Computed values

Crystal  Symmetry  System  Method  Remark  Result
alpha-quartz SiO₂  P3₂21, trigonal  nearest-neighbor S_O–Hf_Si pair  hybrid DFT (HSE06)  -  binding energy E_b ((Hf_Si–S_O)• formed from Hf_Si× + S_O•, energy cost of separating the pair) 0.70 eV; binding energy E_b ((Hf_Si–S_O)× formed from Hf_Si× + S_O×, energy cost of separating the pair) 0.12 eV
Ti₇Al  Fm3̄m, cubic  neutral Va_Al, aluminum-rich, 32 atoms/cell  hybrid DFT (HSE06)  doubtful: it includes the strain energy of another functional's geometry  formation energy 3.89 eV
MnFeAl2  Pmmm  -  DFT (r2SCAN)  -  formation enthalpy -0.26 eV atom⁻¹
Sn₅Te₇  C2/m, monoclinic  -  hybrid DFT (HSE06)  -  calculated band gap 0.00 eV
AlSiSe₃  P3̄1m, trigonal  F_Se  r2SCAN+rVV10 with HSE06 band edges  further charges may be stable  trap level E_t − E_v (−/+) 1.34 eV; trap depth E_c − E_t (−/+) 1.17 eV
Fr2NaFeCl6  Fm-3m  neutral Fe interstitial, 30-atom cell  B3LYP  doubtful  calculated widest gap in the density of states around E_F 1.505 eV
BaMg₂Ru₂O₇  I4/mmm, tetragonal  -  DFT (r2SCAN)  -  maximum sphere-projected spin moment 1.13 Bohr magnetons
Tl2MnSiS4  C2/c  -  r2SCAN+rVV10  -  ΔE to next VB (same spin) 0.02 eV